Calculated properties

r2SCAN predicts that Ti6Li2ZnSn3 (C2/m) has a formation energy of -0.23 eV per atom. HSE06 gives CsCl-type CoGa a formation energy of -0.07 eV per atom. Experimentally, it has a formation enthalpy of -71 kJ/mol (B2). r2SCAN predicts that CoMn2S4 (C2/m) has a formation energy of -0.75 eV per atom. r2SCAN+rVV10 predicts that PdPtBi6 (R-3) has a formation energy of -0.10 eV per atom. r2SCAN gives AlPaPt₂ (#225) a formation energy of -0.88 eV per atom. r2SCAN gives NiRu₃Sb₈ (#10) a formation energy of -0.24 eV per atom. HSE06+D3 gives GeW7S16 (P-6m2) a formation energy of -0.68 eV per atom. r2SCAN+U+rVV10 predicts that Rb3LiMn2Cl9 (P-3m1) has a formation energy of -1.90 eV per atom. r2SCAN gives Al₄Ti₃Zn₂ (#12) a formation energy of -0.37 eV per atom. HSE06 gives Y5Ga (P4/mmm) (remark: doubtful: it includes the strain energy of another functional's geometry) a formation energy of -0.20 eV per atom. RPA@PBEsol gives MnNiTaTi (#216) (remark: doubtful: it includes the strain energy of another functional's geometry) a formation energy of -0.21 eV per atom. vdW-DF3-opt2 gives FIOPb₂ (#67) a formation energy of -1.50 eV per atom.